Computed values

1. ZnCl₂(010)/PbSe(100): r2SCAN+rVV10 work of separation (WoS) 0.587 J/m2, minimum distance across the interface d_min 2.43 Å, dipole-induced potential shift at the interface 1.87 eV
2. V3NiB5 in Cmcm: phonons alone in r2SCAN, at 300 K r2SCAN electron mean free path at 300 K 6.7 nm
3. La₅Pd₂In in I4/mcm: DFT (r2SCAN) La 5d partial density of states at the Fermi level per eV per La atom 0.91, La 4f partial density of states at the Fermi level per eV per La atom 0.094, Pd 4d partial density of states at the Fermi level per eV per Pd atom 0.13, In 5s partial density of states at the Fermi level per eV per In atom 0.032, In 5p partial density of states at the Fermi level per eV per In atom 0.52
4. SnSb2Te4 on PtSeTe: r2SCAN+rVV10 with HSE06 band edges (remark: this method failed a lab check: barrier for holes) E_v(PtSeTe) - E_v(SnSb₂Te₄) 0.102 eV
5. (131)-oriented In₂TiSe₅ surface in C2/m: DFT (r2SCAN) (remark: perhaps lowered by a distortion) surface energy 0.2 J/m2
6. MgSe(100)/GaP(100): r2SCAN+rVV10 with HSE06 band edges E_v(MgSe) - E_v(GaP) -1.08 eV, E_c(MgSe) - E_c(GaP) -0.75 eV
7. CrSnGeO6 in P42nm: r2SCAN+U and HSE06 static dielectric constant 24
8. TaFeRuIn in F-43m: r2SCAN+rVV10 maximum on-site magnetic moment 2.27 μB, net magnetization 0.00 T, abs(P(E_F)) 0.00 %, E(lowest non-FM order) − E(FM) -27 meV per magnetic atom